Crystal  Symmetry  System  Functional  Remark  Result
Y4AsP2Se  P2/m  +1.5% biaxial strain in the (001) plane, other dimensions held  GGA-PBEsol  -  DOS near EF (about ±0.2 eV) 0.216 states/eV per atom; energy relative to the unstrained structure 6.402 meV per atom; average in-plane stress (tensile positive) 2.920 GPa
Sr₂GeAsSb  P1̄  (010) face, 14.0 Å film  rVV10  -  DOS near EF (about ±0.2 eV) 0.124 states/eV per atom
Y₃Co  Pnma  (100) face, 10.3 Å film  MS1  -  DOS near EF (about ±0.2 eV) 0.998 states/eV per atom
Au₂Ag₁₂In₅  C2/m  (110) face, 13.3 Å film  optPBE-vdW  doubtful  DOS near EF (about ±0.2 eV) 0.329 states/eV per atom
Ta₂RhCo  P4/mmm  -  GGA-PBEsol  -  DOS near EF (about ±0.2 eV) 0.905 states/eV per atom; G_VRH 80.73 GPa; aggregate Young's modulus Y (VRH) 218.9 GPa; C11 392.5 GPa; C12 160.9 GPa; C13 192.5 GPa
YPdAl₅  P4/mmm  on the lattice of YNiAl5  HSE  -  DOS near EF (about ±0.2 eV) 0.246 states/eV per atom
SnWSSe₃  Pm  -  optB88-vdW  -  DOS near EF (about ±0.2 eV) 0.262 states/eV per atom
Ti3WRu2  -  (110) film, about 9 Å thick  MS-B86bl  -  DOS near EF (about ±0.2 eV) 1.003 states/eV per atom
Ta₄IrZn₃  Pmmm  -  N12  -  DOS near EF (about ±0.2 eV) 0.530 states/eV per atom
Sn3C2  I-4m2  -  LDA (VWN)  doubtful  DOS near EF (about ±0.2 eV) 0.366 states/eV per atom
Ti₂SnSe₆  P3̄1m  at 1 GPa  HSE06+D3(BJ)  -  DOS near EF (about ±0.2 eV) 0.061 states/eV per atom
NiAu₂CuIn₂  P3m1  -  vdW-DF2  -  DOS near EF (about ±0.2 eV) 0.302 states/eV per atom
Zr₃Ti₃SiAs₂  P6̄2m  -  LDA  -  DOS near EF (about ±0.2 eV) 0.432 states/eV per atom
delafossite PdCoO₂  R3̄m  +1.5% uniaxial strain along [1-100]  HISS  -  DOS near EF (about ±0.2 eV) 0.066 states/eV per atom; energy relative to the unstrained structure 2.418 meV per atom; axial stress under uniaxial loading (tensile positive) 5.157 GPa
MgMnCo₂  P4/mmm  -2.25% biaxial strain in the (001) plane  TM  -  DOS near EF (about ±0.2 eV) 0.703 states/eV per atom; mean Fermi velocity ⟨vF⟩ 2.438 10⁵ m/s; spin polarization P close to the Fermi level 53.28 %; largest atomic spin magnetic moment 2.067 Bohr magnetons; energy relative to the unstrained structure 8.001 meV per atom; average in-plane stress (tensile positive) -5.298 GPa
Ti₂FeIr  P4/mmm  -  GGA-PBEsol  -  DOS near EF (about ±0.2 eV) 0.728 states/eV per atom; mean Fermi velocity ⟨vF⟩ 3.312 10⁵ m/s; spin polarization P close to the Fermi level 39.98 %; G_VRH 85.26 GPa; aggregate Young's modulus Y (VRH) 226.3 GPa; C11 351.9 GPa